Calculated properties

[r2SCAN meta-GGA] Fe3Rh2Pt3 (Immm, No. 71): closest Fe–Rh contact distance = 2.58 Å, closest Fe–Pt contact distance = 2.65 Å
[r2SCAN+rVV10] BaAgSbSe3 (P21/m, No. 11): E_above_hull = 39 meV per atom, cohesive energy (E_coh) = 3.66 eV atom⁻¹, crystal density = 6.05 g/cc, formation energy with SOC = -0.942 eV atom⁻¹
[r2SCAN meta-GGA] B6C (R-3m), (10-11) surface, ending in 4 B over 2 B: work function = 5.93 eV
[r2SCAN meta-GGA] Sr3Pd2Sn9 (Immm, No. 71): optical dielectric constant (real part, 633 nm) = -5.9, ε″(633 nm) = 21